Calculated properties

## orthorhombic Ca5Al2P6 in Pbam, orthorhombic, H_i, optimal growth conditions for forming the defect
r2SCAN with HSE06 band edges results
remark: further charges may be stable
ΔHf (EF = E_VBM + Eg/2): 1.40 eV

## orthorhombic gallium vanadate in Cmcm, orthorhombic, H_i, optimal growth conditions for forming the defect
r2SCAN with HSE06 band edges results
ΔHf (EF = E_VBM + Eg/2): 0.24 eV

## diamond-cubic germanium in Fd-3m, cubic, Li_i, optimal growth conditions for forming the defect
r2SCAN with HSE06 band edges results
ΔHf (EF = E_VBM + Eg/2): 0.68 eV

## wurtzite-stannite copper cadmium germanium sulfide in Pmn21, orthorhombic, Li_Cd, optimal growth conditions for forming the defect
r2SCAN with HSE06 band edges results
ΔHf (EF = E_VBM + Eg/2): 0.08 eV

## trigonal Mg2Al2Se5 in P-3m1, trigonal, V_Se, Wyckoff 1a (0, 0, 0), at the chemical potential limit that most favors the defect
r2SCAN+rVV10 with HSE06 band edges results
remark: further charges may be stable
ΔHf (EF = E_VBM + Eg/2): 0.86 eV

## chalcopyrite zinc germanium arsenide, Tm_Zn, optimal growth conditions for forming the defect
r2SCAN with HSE06 band edges results
remark: further charges may be stable
ΔHf (EF = E_VBM + Eg/2): 2.32 eV

## rock-salt SrS in Fm-3m, La on Sr's site, in the growth that favours it most
r2SCAN+rVV10 with HSE06 band edges results
remark: further charges may be stable
ΔHf (EF = E_VBM + Eg/2): -0.99 eV

## orthorhombic LiCa7Ge3H3 in Pnma, orthorhombic, Li_Ca, defect on 8d at 0.18, 0.12, 0.55, under the growth conditions where it forms most easily
r2SCAN with HSE06 band edges results
remark: further charges may be stable
ΔHf (EF = E_VBM + Eg/2): 0.20 eV

## Ag2HgGeS4 in Pc, Al on Ge's site, in the growth that favours it most
r2SCAN with HSE06 band edges results
ΔHf (EF = E_VBM + Eg/2): 0.42 eV

## wurtzite beryllium selenide in P63mc, hexagonal, Cu_i, optimal growth conditions for forming the defect
r2SCAN with HSE06 band edges results
ΔHf (EF = E_VBM + Eg/2): 2.81 eV

## MgZrN2 in R-3m, Mg on Zr's site, in the growth that favours it most
r2SCAN with HSE06 band edges results
remark: further charges may be stable
ΔHf (EF = E_VBM + Eg/2): 1.43 eV

## tetragonal Be2SnGeP4 in I-4, tetragonal, H_i, optimal growth conditions for forming the defect
r2SCAN with HSE06 band edges results
ΔHf (EF = E_VBM + Eg/2): 1.79 eV

## Au(SeO3)Cl in P-1, Cl vacancy, site 2i at 0.27 0.2 0.43, in equilibrium with the phases into which the crystal would decompose
r2SCAN+rVV10 with HSE06 band edges results
remark: further charges may be stable
ΔHf (EF = E_VBM + Eg/2): 1.33 eV

## monoclinic Cu2TiSe3 in C2/m, monoclinic, Br_Se, Wyckoff position 4i (0.09, 0, 0.84), at the chemical potential limit that most favours the defect
r2SCAN with HSE06 band edges results
remark: further charges may be stable
ΔHf (EF = E_VBM + Eg/2): 0.61 eV

## K2Ge(IO3)6 in R-3, O vacancy, site 18f at 0.06 0.54 0.12, in equilibrium with the phases into which the crystal would decompose
r2SCAN with HSE06 band edges results
remark: further charges may be stable
ΔHf (EF = E_VBM + Eg/2): 1.33 eV

## rhombohedral CdGa4As4S in R3m, rhombohedral, O_As, Wyckoff 3a (0, 0, 0.05), at the chemical potential limit that most favors the defect
r2SCAN with HSE06 band edges results
remark: further charges may be stable
ΔHf (EF = E_VBM + Eg/2): 2.21 eV

## cubic TaPtGa in F-43m, cubic, B_Ga, optimal growth conditions for forming the defect
r2SCAN with HSE06 band edges results
ΔHf (EF = E_VBM + Eg/2): 3.03 eV

## M'-type yttrium tantalate, N_O, 4g (0.27, 0.44, 0.99), in the defect's most favourable growth limit
r2SCAN with HSE06 band edges results
remark: further charges may be stable
ΔHf (EF = E_VBM + Eg/2): 1.39 eV

## orthorhombic ordered Ba0.25Sr0.75O in Cmmm, orthorhombic, V_Ba, optimal growth conditions for forming the defect
r2SCAN with HSE06 band edges results
remark: further charges may be stable
ΔHf (EF = E_VBM + Eg/2): 0.39 eV

## tetragonal Sr2CuGaO3S in P4/nmm, tetragonal, V_Cu, optimal growth conditions for forming the defect
r2SCAN with HSE06 band edges results
ΔHf (EF = E_VBM + Eg/2): -0.07 eV

## monoclinic Cs3Tb2DyS6 in C2/m, monoclinic, Zr_Dy, optimal growth conditions for forming the defect
r2SCAN+rVV10 with HSE06 band edges results
remark: further charges may be stable
ΔHf (EF = E_VBM + Eg/2): -0.52 eV

## hexagonal AgCuGa2O4 in P-6m2, hexagonal, Mg_Cu, optimal growth conditions for forming the defect
r2SCAN with HSE06 band edges results
ΔHf (EF = E_VBM + Eg/2): 2.34 eV

## Ba2SrSeO6 in Fm-3m, N on O's site, in the growth that favours it most
r2SCAN with HSE06 band edges results
ΔHf (EF = E_VBM + Eg/2): 4.46 eV

## vysotskite (palladium(II) sulfide) in P42/m, tetragonal, As_S, optimal growth conditions for forming the defect
r2SCAN with HSE06 band edges results
ΔHf (EF = E_VBM + Eg/2): 0.68 eV

## CuAu-ordered GaSb0.5As0.5, H_i, optimal growth conditions for forming the defect
r2SCAN+rVV10 with HSE06 band edges results
ΔHf (EF = E_VBM + Eg/2): 1.87 eV

## BaSr2MgSi2O8 in P-3m1, Li on Sr's site, in the growth that favours it most
r2SCAN with HSE06 band edges results
remark: further charges may be stable
ΔHf (EF = E_VBM + Eg/2): -0.24 eV

## Sr3ZnPtO6 in R-3c, Zn on Pt's site, in the growth that favours it most
r2SCAN with HSE06 band edges results
remark: further charges may be stable
ΔHf (EF = E_VBM + Eg/2): -0.26 eV

## cubic Sr6ZrO8 in Fm-3m, cubic, V_Sr, optimal growth conditions for forming the defect
r2SCAN with HSE06 band edges results
ΔHf (EF = E_VBM + Eg/2): 0.60 eV

## cubic ordered In0.25Al0.75As in P-43m, cubic, Pm_In, optimal growth conditions for forming the defect
r2SCAN with HSE06 band edges results
ΔHf (EF = E_VBM + Eg/2): 2.31 eV

## Ba2HfO4 in I4/mmm, interstitial O, in the growth that favours it most
r2SCAN with HSE06 band edges results
ΔHf (EF = E_VBM + Eg/2): 1.57 eV

## tetragonal thorium(IV) chloride in I41/amd, tetragonal, Nb_Th, optimal growth conditions for forming the defect
r2SCAN+rVV10 with HSE06 band edges results
remark: further charges may be stable
ΔHf (EF = E_VBM + Eg/2): 1.47 eV

## InAlTe3 in Cc, F on Te's site, site 4a at 0.39 0.43 0.65, in the growth that favours it most
r2SCAN+rVV10 with HSE06 band edges results
ΔHf (EF = E_VBM + Eg/2): 1.40 eV